- BaReO3 in P63/mmc: hybrid DFT (HSE06) site magnetic moment (max.) 1.31 μ_B, μ_0M_s 0.00 T, energy of the lowest non-ferromagnetic order relative to the ferromagnetic state -384 meV per magnetic atom
- Y₆IrAl in Pmc2₁, no. 26: DFT (r2SCAN) site magnetic moment (max.) 0.17 μ_B, μ_0M_s 0.08 T, absolute value of the spin polarization at E_F 22 %